Crystal	Space group	Method	Remark	Result
lutetium oxyhydroxide	Pnma, orthorhombic	r2SCAN	-	cell volume V 148.3 Å³; number of formula units Z 4; volume per atom 9.270 Å³
ZnBeAlPN4	Pc, monoclinic	r2SCAN	-	cell volume (Z = 2) 149.9 Å³
CeNiCd	P-62m, hexagonal	PBEsol	-	unit cell volume (9 atoms) 177.5 Å³; volume per atom 19.72 Å³
Sb2GaP2As	P3m1, trigonal	PBE	doubtful: it relaxed to a cell whose proportions differ from the given one's by over 8%	unit-cell volume 183.9 Å³; number of formula units Z 1; volume per atom 30.66 Å³
FrIBr	I4/mmm, tetragonal	r2SCAN	-	conventional cell volume (Z = 4) 628.6 Å³
TiVI6	P-31m, trigonal	r2SCAN+U+rVV10	-	conventional cell volume 288.3 Å³; number of formula units Z 1
Ga5PAs4	Cm, monoclinic	PBEsol	-	volume of the unit cell 442.3 Å³; number of formula units Z 2; volume per atom 22.11 Å³
Au4Si	I-42m	LDA	-	cell volume (10 atoms) 172.4 Å³; volume per atom 17.24 Å³